DFT results

We ran evGW0@r²SCAN on NaNbWO6 (P-421m) (+1% biaxial strain in the (001) plane, other dimensions held) and found that its theoretical E_gap is 4.14 eV.
We ran HSE06 on ordered Ga0.5Al0.5F3 (R-3, no. 148) and found that its theoretical E_gap is 8.93 eV.